Calculated properties

ZnGa2GeN4 (Cmc21) by r2SCAN meta-GGA -> ΔE_f -0.48 eV per atom
Hf2ZrRu3 (P-3m1) by r2SCAN meta-GGA -> reflectivity (450 nm) 47 %, reflectivity (550 nm) 50 %, reflectivity (633 nm) 53 %, reflectivity (650 nm) 54 %
SrYAgSeS2 (Cmcm) by r2SCAN meta-GGA -> occupied S 3p band center relative to the valence band maximum -2.28 eV
V5FeSi2 (P-4m2) by r2SCAN meta-GGA -> elastic stiffness constant C11 367 GPa, elastic stiffness constant C12 128 GPa, elastic stiffness constant C13 84.7 GPa, elastic stiffness constant C33 420 GPa, elastic stiffness constant C44 117 GPa, elastic stiffness constant C66 126 GPa
In3Al13S21 (Cm) by r2SCAN meta-GGA -> elastic stiffness constant C46 1.7 GPa
Mo(110)–B-terminated HfB2(0001) interface by r2SCAN+rVV10 -> ideal work of separation (W_sep) 5.72 J m⁻², adhesion energy W_ad (capped at twice the metal's surface energy) 5.72 J m⁻², wetting angle θ 46 deg, interfacial separation 1.87 Å
Ni2(m-dobdc) (C8H2Ni2O6) by r2SCAN+rVV10 shifted to the HSE06 gap -> photon energy hν at the 1 per micron onset of direct absorption 3.80 eV, calculated blueshift of the absorption onset from the bandgap 0.00 eV, photon energy hν at the 10 per micron onset of direct absorption 4.69 eV, α at 589 nm (direct transitions only) 0.00 per μm, theoretical maximum power conversion efficiency of a 0.5 μm thick solar cell from direct absorption 0.2 %
C20H11Br2NO2 (P-1) by r2SCAN+rVV10 -> effective mass of holes at 3° to the b-axis 4.5 m_e
P-3m1 La2O2Se(0001) on R-3c Al2O3(01-12), fit 2 by r2SCAN+rVV10 -> separation work 2.18 J m⁻², shortest interatomic distance across the interface 1.83 Å, interfacial dipole -1.48 eV
beta-Y2Si2O7 (C2/m), (110) surface, ending in 2 O over Y by r2SCAN meta-GGA -> surface energy σ 1.15 J m⁻²
Sc(0001)–layered boron nitride-type BN(0001) interface by r2SCAN+rVV10 -> interfacial separation 1.77 Å
C9H3BrOS2 (P-1) by r2SCAN + spin-orbit coupling -> magnitude of the valence-band spin splitting 0.00 meV, spin-splitting parameter α of the valence band 0.00 eV Å, spin splitting of the conduction band 0.00 meV, conduction-band spin-splitting coefficient α 0.00 eV Å
In4Co (I4/mmm) by r2SCAN meta-GGA -> mean atomic volume 21.8 Å3/atom
K2TlUBr8 (P2/m) by r2SCAN+U -> distance to the convex hull 89 meV/atom, D_calc 4.08 g cm⁻³
Ba2LaWO6 (P21/c) by r2SCAN+U -> distance to the convex hull 32 meV/atom, D_calc 7.17 g cm⁻³
CoNi6Zn (P4/mmm) by r2SCAN meta-GGA -> magnetization M 0.72 μB/atom
RbLiF2 (C2/c), (001) surface, top layer Rb, then F by r2SCAN meta-GGA -> surface energy σ 0.46 J m⁻²
verneite (Na2Ca3Al2F14) by r2SCAN meta-GGA -> Na RMS displacement per axis at 0 K 0.076 Å, Ca RMS displacement per axis at 0 K 0.047 Å, Al RMS displacement per axis at 0 K 0.045 Å, F RMS displacement per axis at 0 K 0.063 Å
Ba3Ga2Sn2 (Immm) by r2SCAN meta-GGA -> electric field gradient V_zz at Ga -3.59 ×10²¹ V/m², Ga quadrupolar asymmetry parameter η_Q 0.02, absolute value of the nuclear quadrupole coupling constant of gallium 14.9 MHz, highest ν_NQR(Ga) 7.43 MHz, electric field gradient V_zz at Sn -11.0 ×10²¹ V/m², Sn quadrupolar asymmetry parameter η_Q 0.86
Fe6SnSi (P4/mmm) by r2SCAN meta-GGA -> ΔE_f -0.03 eV per atom
V7Fe17Ga4Al4 (I4/mmm) by r2SCAN meta-GGA (remark: the magnetic order is undecided) -> magnetization M 0.07 μB/atom
La2Re2O (Fd-3m) by r2SCAN meta-GGA -> ΔE_f -1.05 eV per atom
ScZrRh (Cmcm) by r2SCAN meta-GGA -> mean atomic volume 19.0 Å3/atom
tetragonal SrMoO4, Sb-on-Mo substitution, substitution level 1/4 by HSE06 hybrid DFT -> calculated largest energy gap near the Fermi level 4.441 eV, calculated E_LUMO − E_HOMO 0.000 eV, net magnetic moment of the simulation cell (spin only) 1 μB, maximum site-projected spin moment 0.280 μB
Fr2LiMoBr6 (Fm-3m) by r2SCAN+U+rVV10 -> modulus of the Mo atomic spin moment with SO coupling 2.32 μB
SbTe (P-3m1) by r2SCAN + spin-orbit coupling (remark: The undoped crystal's own electrons and holes change the coefficient by 10 μV/K or more up to 10¹⁹ per cm³ at 300 K, up to 10²⁰ at 600 K and up to 10²⁰ at 900 K, and the second set's often at heavier doping and lower temperature too. Those values hang on the overlap, and on giving electrons and holes the same relaxation time. r2SCAN can close a real gap. HSE06 gives these bands no gap) -> undoped a-axis Seebeck coefficient at 300 K 61 μV K⁻¹, undoped a-axis Seebeck coefficient at 600 K 54 μV K⁻¹
Zr4NiBi2 (I4/mcm), (101) surface, 9.2 Å slab by DFT (PBEsol) -> surface energy σ 1.53 J m⁻²
Y4SiTe3 (Cmmm) by r2SCAN+rVV10 -> magnetization M 0.00 μB/atom
MgRuSn (Pmmm) by HISS -> mean atomic volume 19.9 Å3/atom
Fd-3m HfMo2(111) on P63/m Ca5P3O12F(0001) by r2SCAN+rVV10 with HSE06 band edges (remark: this method failed a lab check: a barrier's change between two metals on one substrate) -> electron barrier height 2.67 eV, hole barrier height 4.87 eV
Sc3Zn2Al4 (C2/m) by r2SCAN meta-GGA -> Im ε_inter at ħω = 3 eV 14, Im ε_inter at ħω = 5 eV 9.9
YMgFe2 (P4/nmm) by r2SCAN meta-GGA -> mean atomic volume 19.6 Å3/atom